Simulation summary

Ta2O5 (Fdd2, no. 43), same cell size and shape as V2O5 | DFT-r2SCAN | softest optical mode frequency at q = 0 (negative if unstable) 71.29 cm⁻¹ | average electronic part of the relative permittivity 3.582 | zero-frequency electronic refractive index (directional average) 1.893 [experiment: unstrained Ta2O5 (phase not stated): electronic permittivity = 4.84 (refractive index squared), refractive index = 2.24 (single crystal, at 514.5 nm)]
Y7LuO12 (I212121, no. 24), calculated at 300 K | DFT-r2SCAN | frequency ω at which the normalized cumulative κL reaches 50% 53 cm⁻¹ | frequency ω at which the normalized cumulative κL reaches 90% 111 cm⁻¹
BiCsGeCl6 (P312, no. 149) | r2SCAN+rVV10 | calculated energy gap 3.5 eV
AgLiBr3 (Cc, no. 9) | DFT-HSE06 | calculated energy gap 0.0 eV
Tb4FeCr3O12 (P21/c) | DFT-HSE06 (remark: 4f levels left out) | calculated Eg (with SOC) 3.39 eV
GeSi7 (P-43m, no. 215) | the study of doping limits (r2SCAN, against HSE06's band edges) | n-type doping limit below the conduction band minimum -1.38 eV | p-type Fermi-level pinning energy above the valence-band maximum -1.45 eV | minimum of the electron and hole doping limits -1.45 eV
RhMg2Ca (Cmcm, no. 63) | DFT-r2SCAN | modulus of the magnesium nuclear quadrupole coupling e²Qq/h 6.18 MHz | position of the highest-frequency peak in the magnesium NQR spectrum 1.74 MHz | Vzz(Rh) -0.88 ×10²¹ V/m² | asymmetry parameter of the electric field gradient at Rh 0.37
Cu2GeSe2S (Cc, no. 9) | r2SCAN+rVV10 | magnetic moment 0.0 μB per atom